RbH2I (#59)
functional: r2SCAN+rVV10
volume of the unit cell (8 atoms): 214.9 Å³

CuAg (#166)
functional: EAM (force field)
cell volume (hexagonal axes, 6 atoms): 89.66 Å³

Zn5S2SeTe2 (#8)
functional: DFT-HSE06
cell volume V: 478.9 Å³
number of atoms in the cell: 20

AgPdYMg (#216)
functional: SG4
volume of the conventional unit cell (16 atoms): 312.1 Å³

BeCdMg4S6 (#10)
functional: SCAN
unit cell volume (Z = 1): 209.6 Å³

InAlSb2 (P3m1)
functional: DFT-PBEsol
unit-cell volume: 127.4 Å³
number of formula units Z: 1

B7N6Sb (#160)
functional: DFT-HSE06
conventional cell volume (hexagonal axes, Z = 3): 317.5 Å³

Be15RuO16 (Cm)
functional: DFT-r2SCAN
volume of the conventional unit cell: 464.6 Å³
number of atoms in the cell: 64